Calculations on MgCN2 in Pnma with PET-OMat-S (machine-learned potential) yield a conventional cell volume (Z = 4) of 174.4 Å³. Calculations on tetragonal NaBiO2 in P4mm, tetragonal with PBEsol yield a conventional cell volume (Z = 1) of 61.22 Å³ and a volume per atom of 15.30 Å³. Calculations on HfTa3Si3Ge in Pm with PBE yield a conventional cell volume of 129.3 Å³ and a number of formula units Z of 1. With HSE06, we obtain for orthorhombic Ge2N2S in Cmc21, orthorhombic a conventional cell volume (Z = 4) of 315.9 Å³. With r²SCAN+D4, we obtain for monoclinic Zr2PNI2 in P21/m, monoclinic a conventional cell volume of 336.2 Å³ and a number of formula units Z of 2. Calculations on Tl2MnSnS4 in I-42m with MACE-MPA-0 (machine-learned potential) yield a conventional cell volume (16 atoms) of 428.4 Å³. Calculations on orthorhombic InCuO in Cmme, orthorhombic with PBE (remark: doubtful: it relaxed to a cell whose proportions differ from the given one's by over 8%) yield a conventional cell volume (Z = 4) of 228.8 Å³. With PBE0, we obtain for orthorhombic sodium fluoborate a conventional cell volume of 295.7 Å³ and a number of formula units Z of 4. With PBE, we obtain for tetragonal Pb2TiRuO6 in P4/mmm, tetragonal a conventional cell volume of 125.0 Å³ and a number of formula units Z of 1. With r2SCAN, we obtain for monoclinic Ca2RhTaO6 in P21/c, monoclinic a conventional cell volume (Z = 2) of 234.2 Å³. Calculations on tetragonal lead(II) tungstate in I41/amd, tetragonal with vdW-DF2 yield a conventional cell volume (Z = 4) of 447.6 Å³. Calculations on trigonal TaBi7H2 in P-3, trigonal with r2SCAN yield a conventional cell volume of 1129 Å³ and a number of formula units Z of 4.